DFT results

MACE-MPA-0 (machine-learned potential) gives Ag5Al2 (space group R-3m) a volume of the unit cell (hexagonal axes) of 363.3 Å³ and a number of atoms in the cell of 21. MACE-MPA-0 (machine-learned potential) gives Hf3CO2 (space group Immm) a conventional cell volume (12 atoms) of 147.7 Å³ and a volume per atom of 12.31 Å³. r²SCAN predicts that CaNi3Se4 (space group Pm-3n) has a volume of the unit cell of 303.7 Å³, a number of atoms in the cell of 16 and a volume per atom of 18.98 Å³. PET-OMat-S (machine-learned potential) predicts that TaNb3P4 (space group C2) has a unit cell volume of 257.6 Å³ and a number of atoms in the cell of 16. GGA-PBEsol gives HfZr3N4 (space group Cmmm) a volume of the unit cell (16 atoms) of 187.0 Å³. r²SCAN gives anti-NiAs-type MoH a cell volume V (Z = 2) of 34.84 Å³. r²SCAN+rVV10 predicts that YScAlInN4 (space group P2/m) has a unit cell volume (Z = 1) of 93.21 Å³. r²SCAN+rVV10 predicts that CsC2N3 (space group P1) has a unit cell volume (12 atoms) of 207.8 Å³. r²SCAN gives Pd3Cd (space group Pm-3m) a unit-cell volume (Z = 1) of 63.80 Å³ and a volume per atom of 15.95 Å³. r²SCAN+D3(BJ) gives POFCl2 (space group P2_1/c) a volume of the unit cell of 421.8 Å³, a number of atoms in the cell of 20 and a volume per atom of 21.09 Å³. Tersoff (force field) gives wurtzite SiGe a cell volume of 85.09 Å³ and a number of formula units Z of 2. GGA-PBE predicts that MoWSi4 (space group Cmmm) has a conventional cell volume of 163.6 Å³ and a number of formula units Z of 2. r²SCAN predicts that NiFe (space group P-6m2) has a volume of the unit cell (Z = 1) of 22.23 Å³. r²SCAN predicts that ZrN2 (space group I4/mcm) has a unit cell volume of 120.5 Å³, a number of formula units Z of 4 and a volume per atom of 10.04 Å³. r²SCAN+rVV10 gives In3GaSbAs3 (space group Amm2) a cell volume V of 451.2 Å³ and a number of atoms in the cell of 16. r²SCAN predicts that LiMg2AlF8 (space group Cmm2) has a cell volume V of 738.7 Å³, a number of formula units Z of 6 and a volume per atom of 10.26 Å³. r²SCAN gives CoPtBe2 (space group Fm-3m) a cell volume (Z = 4) of 160.8 Å³. r²SCAN+rVV10 gives ZnSbO3F (space group Immm) a unit cell volume (72 atoms) of 808.6 Å³. PET-OMat-S (machine-learned potential) gives PdPtSn2 (space group Pmn2_1) a unit cell volume of 159.5 Å³ and a number of formula units Z of 2. PET-MAD-S 1.6 (machine-learned potential) gives InGaNAs (space group P3m1) a volume of the unit cell (4 atoms) of 75.95 Å³. PET-MAD-S 1.6 (machine-learned potential) gives Fe2Co (space group R32) a conventional cell volume (hexagonal axes) of 177.4 Å³ and a number of formula units Z of 6. r²SCAN predicts that Ca2BeSi3 (space group P6/mmm) has a unit-cell volume (Z = 2) of 234.8 Å³. GGA-PBEsol predicts that Ir4Ga (space group I4/mmm) has a cell volume V of 139.8 Å³ and a number of formula units Z of 2. r²SCAN+rVV10 gives NiSiP2 (space group P3m1) a cell volume V (4 atoms) of 66.24 Å³. r²SCAN predicts that Ba4PbTi3O12 (space group Imm2) has a unit cell volume (Z = 2) of 545.2 Å³ and a volume per atom of 13.63 Å³. GGA-PBE predicts that Ba2LaRuO6 (space group R-3) has a unit cell volume (hexagonal axes, 30 atoms) of 480.7 Å³. r²SCAN predicts that chalcopyrite AgGaTe2 has a unit cell volume of 491.2 Å³ and a number of atoms in the cell of 16. GGA-PBEsol gives Rb2PdSeS (space group C2/m) a volume of the unit cell (Z = 4) of 541.9 Å³. r²SCAN gives BaPtIn2 (space group Cmcm) a unit cell volume of 433.4 Å³ and a number of atoms in the cell of 16. Stillinger-Weber (force field) predicts that Cd4S2SeTe (space group I-42m) has a cell volume of 442.7 Å³ and a number of formula units Z of 2. r²SCAN+D4 predicts that RbSrBi (space group P4/nmm) has a cell volume of 285.6 Å³ and a number of formula units Z of 2. r²SCAN predicts that In3Ta3O6(BO3)2 (space group P-62m) has a unit cell volume (20 atoms) of 267.2 Å³.